DFT-r2SCAN gives cubic KBaSb (potassium barium antimonide) [F-43m, cubic] a modulus of rigidity (G) of 10 GPa and a Young's modulus of 26 GPa.

r2SCAN+U+rVV10 gives monoclinic Ni₂V₄O₉ (nickel vanadium oxide) [C2/c, monoclinic] a modulus of rigidity (G) of 89 GPa and a Young's modulus of 234 GPa.

DFT-r2SCAN predicts that tetragonal SrCa₂PN [P4/mmm, tetragonal] has a modulus of rigidity (G) of 51.7 GPa, a Young's modulus of 122 GPa, a lateral contraction ratio ν of 0.18, a ρ_calc of 3.15 g/cm³, an incompressibility K of 62.8 GPa and a universal anisotropic index of 0.19.

DFT-r2SCAN gives orthorhombic Sr₄HfTiO₈ (strontium hafnium titanium oxide) [Pbam, orthorhombic] a modulus of rigidity (G) of 64 GPa and a Young's modulus of 163 GPa.

DFT-r2SCAN gives CaMg9Ag3 [C2/m] a modulus of rigidity (G) of 22.3 GPa, a Young's modulus of 57.9 GPa, a lateral contraction ratio ν of 0.30, a ρ_calc of 3.43 g/cm³, an incompressibility K of 47.7 GPa and a universal anisotropic index of 0.72.

DFT-r2SCAN gives Ga4GeS7 [Pc] a modulus of rigidity (G) of 22.3 GPa, a Young's modulus of 56.1 GPa, a lateral contraction ratio ν of 0.26, a ρ_calc of 3.45 g/cm³, an incompressibility K of 37.7 GPa and a universal anisotropic index of 0.67.

DFT-r2SCAN predicts that HfZr3Sb2P2 [P3m1] has a modulus of rigidity (G) of 73.3 GPa, a Young's modulus of 183 GPa, a lateral contraction ratio ν of 0.25, a ρ_calc of 7.45 g/cm³, an incompressibility K of 122 GPa and a universal anisotropic index of 0.73.

DFT-r2SCAN predicts that La2Ag2GeSi [P3m1] has a modulus of rigidity (G) of 43.1 GPa, a Young's modulus of 109 GPa, a lateral contraction ratio ν of 0.26, a ρ_calc of 6.89 g/cm³, an incompressibility K of 74.0 GPa and a universal anisotropic index of 0.31.